Task: estimate the r²SCAN+rVV10 result for vacancy-ordered double perovskite cesium chlorostannate.
Answer: field gradient Vzz (Cs) 0.00 ×10²¹ V/m², field gradient Vzz (Sn) 0.00 ×10²¹ V/m², field gradient Vzz (Cl) 16.3 ×10²¹ V/m², field gradient's asymmetry (Cl) 0.00, quadrupole coupling size (Cl) 32.3 MHz and highest NQR line (Cl) 16.1 MHz

Task: estimate the r²SCAN+rVV10 result for orthorhombic Cd2(C4O4)(OH)2 [Pbca].
Answer: field gradient Vzz (Cd) 6.64 ×10²¹ V/m², field gradient's asymmetry (Cd) 0.97, field gradient Vzz (H) 3.88 ×10²¹ V/m², field gradient's asymmetry (H) 0.02, quadrupole coupling size (H) 0.268 MHz and highest NQR line (H) 0.202 MHz